Simulation summary

thallium zinc vanadium fluoride Tl3Zn2VF9 (space group P-3m1, #164)
functional: r2SCAN+U
6s-projected electron count per Tl site in the occupied bands: 1.9
mean energy of the filled thallium 6s states measured from the valence band edge: -4.49 eV
6p-projected electron count per Tl site in the occupied bands: 0.5
mean energy of the filled thallium 6p states measured from the valence band edge: -6.10 eV
3d-projected electron count per Zn site in the occupied bands: 10
mean energy of the filled zinc 3d states measured from the valence band edge: -6.52 eV

C16H12O5Zn (space group P2/c, #13)
functional: r2SCAN+rVV10
2p-projected electron count per O site in the occupied bands: 4.8
mean energy of the filled oxygen 2p states measured from the valence band edge: -4.22 eV

C12H11FeNO5S (space group P-1, #2)
functional: r2SCAN+rVV10
2p-projected electron count per C site in the occupied bands: 2.6
mean energy of the filled carbon 2p states measured from the valence band edge: -5.66 eV
2p-projected electron count per O site in the occupied bands: 4.5
mean energy of the filled oxygen 2p states measured from the valence band edge: -5.22 eV
3p-projected electron count per S site in the occupied bands: 4.4
mean energy of the filled sulfur 3p states measured from the valence band edge: -2.07 eV

NaTl2Sc3F12 (space group R-3m)
functional: DFT (r2SCAN)
6s-projected electron count per Tl site in the occupied bands: 1.9
mean energy of the filled thallium 6s states measured from the valence band edge: -1.41 eV
6p-projected electron count per Tl site in the occupied bands: 0.3
mean energy of the filled thallium 6p states measured from the valence band edge: -1.84 eV
3d-projected electron count per Sc site in the occupied bands: 1.0
mean energy of the filled scandium 3d states measured from the valence band edge: -3.11 eV

Sc2Ir2Ga3Ge (space group Cm)
functional: DFT (r2SCAN)
4p-projected electron count per Ga site in the occupied bands: 2.3
Ga 4p-band center vs. EF (occupied states): -3.52 eV
4s-projected electron count per Ge site in the occupied bands: 1.3
Ge 4s-band center vs. EF (occupied states): -9.37 eV
4p-projected electron count per Ge site in the occupied bands: 2.9
Ge 4p-band center vs. EF (occupied states): -3.91 eV

niobium tungsten sulfide Nb3WS6 (space group P6_322, #182)
functional: DFT (r2SCAN)
4d-projected electron count per Nb site in the occupied bands: 4.2
Nb 4d-band center vs. EF (occupied states): -3.71 eV
5d-projected electron count per W site in the occupied bands: 5.0
W 5d-band center vs. EF (occupied states): -3.32 eV
3p-projected electron count per S site in the occupied bands: 4.4
S 3p-band center vs. EF (occupied states): -4.88 eV

intermetallic Ti4Rh5In (space group P4/mmm, #123)
functional: DFT (r2SCAN)
3d-projected electron count per Ti site in the occupied bands: 2.7
Ti 3d-band center vs. EF (occupied states): -2.86 eV
4d-projected electron count per Rh site in the occupied bands: 8.3
Rh 4d-band center vs. EF (occupied states): -3.43 eV
5s-projected electron count per In site in the occupied bands: 1.0
In 5s-band center vs. EF (occupied states): -6.93 eV

Br3La2O (space group C2/m, #12)
functional: r2SCAN+rVV10
4p-projected electron count per Br site in the occupied bands: 5.3
mean energy of the filled bromine 4p states measured from the valence band edge: -4.54 eV

potassium sodium vanadium chloride K3Na3VCl8 (space group R-3m, #166)
functional: r2SCAN+U+rVV10
3p-projected electron count per K site in the occupied bands: 6.0
mean energy of the filled potassium 3p states measured from the valence band edge: -13.36 eV
3d-projected electron count per V site in the occupied bands: 3.6
mean energy of the filled vanadium 3d states measured from the valence band edge: -0.73 eV
3p-projected electron count per Cl site in the occupied bands: 5.7
mean energy of the filled chlorine 3p states measured from the valence band edge: -3.22 eV

AuGeRbS3 (space group C2/m, #12)
functional: r2SCAN+rVV10
4p-projected electron count per Rb site in the occupied bands: 6.0
mean energy of the filled rubidium 4p states measured from the valence band edge: -10.57 eV
5d-projected electron count per Au site in the occupied bands: 9.6
mean energy of the filled gold 5d states measured from the valence band edge: -2.98 eV
4s-projected electron count per Ge site in the occupied bands: 1.2
mean energy of the filled germanium 4s states measured from the valence band edge: -10.04 eV

La2NF (space group R-3m)
functional: DFT (r2SCAN)
5d-projected electron count per La site in the occupied bands: 1.8
La 5d-band center vs. EF (occupied states): -2.32 eV
4f-projected electron count per La site in the occupied bands: 0.2
La 4f-band center vs. EF (occupied states): -2.37 eV
2p-projected electron count per N site in the occupied bands: 3.8
N 2p-band center vs. EF (occupied states): -3.53 eV

F6H4NSb (space group C2/c, #15)
functional: r2SCAN+rVV10
5p-projected electron count per Sb site in the occupied bands: 0.8
mean energy of the filled antimony 5p states measured from the valence band edge: -3.29 eV
2p-projected electron count per F site in the occupied bands: 5.6
mean energy of the filled fluorine 2p states measured from the valence band edge: -1.21 eV